DFT results

YMg2Al5 (I4/mmm, No. 139); DFT (r2SCAN); plasma frequency 5.53 eV; r.m.s. Fermi speed 7.79 ×10⁵ m/s; ρ0λ product 13.7 ×10⁻¹⁶ Ω m²; lowest plasma frequency ωp 5.41 eV; largest principal plasma frequency 5.76 eV; product of bulk resistivity and mean free path (ρ0λ) along the optimal axis 12.4 ×10⁻¹⁶ Ω m²
RhPd4Cu5 (P4/mmm, No. 123); DFT (r2SCAN); plasma frequency 5.25 eV; r.m.s. Fermi speed 4.94 ×10⁵ m/s; ρ0λ product 11.3 ×10⁻¹⁶ Ω m²; lowest plasma frequency ωp 5.06 eV; largest principal plasma frequency 5.34 eV; product of bulk resistivity and mean free path (ρ0λ) along the optimal axis 10.7 ×10⁻¹⁶ Ω m²